Calculated properties

Ta4Fe7Ge6 (#229) | r²SCAN | modulus of elasticity in shear 91.4 GPa | modulus of elasticity in tension 232 GPa | negative ratio of transverse to axial strain 0.27 | density 11 g/cm^3 | B 169 GPa | A_U 0.08